Crystal  Symmetry  Method  Remark  Result
monoclinic B2PN  #8  GFN1-xTB (tight binding)  -  unit cell volume (Z = 6) 209.0 Å³
orthorhombic ZrTi2S  #63  hybrid DFT (HSE06)  -  unit cell volume (Z = 4) 258.3 Å³; volume per atom 16.15 Å³
tetragonal MgSnO2  #105  DFT (r2SCAN)  -  unit cell volume 284.2 Å³; number of formula units Z 4; volume per atom 17.77 Å³
NiSn  P63/mmc  DFT (r2SCAN)  -  unit cell volume 68.00 Å³; number of atoms in the cell 4
rhombohedral Mg2H(BH4)3  #155  DFT (r2SCAN)  -  unit cell volume (hexagonal axes, 54 atoms) 826.2 Å³; volume per atom 15.30 Å³
triclinic Fe4P2O11  #2  SevenNet-l3i5 (machine-learned potential)  not the ground state  unit cell volume 188.5 Å³; number of atoms in the cell 17; volume per atom 11.09 Å³
trigonal TiWSSe3  #156  BEEF-vdW  -  unit cell volume (6 atoms) 134.7 Å³
rhombohedral Eu2Fe15Ga2B3  #166  PBE+U  -  unit cell volume (hexagonal axes, 66 atoms) 850.1 Å³
orthorhombic MnFeCo20Pd2  #38  SevenNet-0 (machine-learned potential)  -  unit cell volume (Z = 2) 540.4 Å³
tetragonal lanthanum niobate  #115  MACE-MPA-0 (machine-learned potential)  -  unit cell volume (Z = 1) 76.53 Å³; volume per atom 12.75 Å³
Ba4Pt2AuZn  P-6m2  SevenNet-0 (machine-learned potential)  -  unit cell volume 320.9 Å³; number of atoms in the cell 8
tetragonal InSbTe2  #123  PBEsol+D3(BJ)  -  unit cell volume 114.1 Å³; number of atoms in the cell 4
rock-salt PbSe  Fm-3m  DFT (PBEsol)  -  unit cell volume (8 atoms) 226.3 Å³
MgSc2ZrO6  R3  DFT (r2SCAN)  -  unit cell volume (hexagonal axes, 30 atoms) 349.7 Å³
tetragonal Y2IrSi2  #127  PET-OMAD-S (machine-learned potential)  -  unit cell volume 184.5 Å³; number of formula units Z 2; volume per atom 18.45 Å³
hexagonal Zr2V3Al  #194  DFT (r2SCAN)  -  unit cell volume 209.6 Å³; number of formula units Z 2
cubic ScTaCo4  #216  DFT (r2SCAN)  -  unit cell volume 314.6 Å³; number of atoms in the cell 24; volume per atom 13.11 Å³
InNiCu2Sn8  I4/mmm  MACE-MPA-0 (machine-learned potential)  -  unit cell volume 590.8 Å³; number of atoms in the cell 24; volume per atom 24.62 Å³
monoclinic Bi2I3Cl3  #5  DFT (LDA)  -  unit cell volume 1155 Å³; number of atoms in the cell 32
orthorhombic TiVO4  #47  DFT (PBE)  -  unit cell volume 124.4 Å³; number of atoms in the cell 12
tetragonal TaVGe  #129  r2SCAN+SOC  -  unit cell volume 90.91 Å³; number of atoms in the cell 6
monoclinic NaGdIn2Br6  #5  DFT (r2SCAN)  -  unit cell volume 764.4 Å³; number of atoms in the cell 20; volume per atom 38.22 Å³
orthorhombic Ca3YLu2Rh6  #65  DFT (r2SCAN)  -  unit cell volume 464.6 Å³; number of formula units Z 2; volume per atom 19.36 Å³
orthorhombic Mg2ZnS3  #36  r2SCAN+rVV10  -  unit cell volume (Z = 4) 513.4 Å³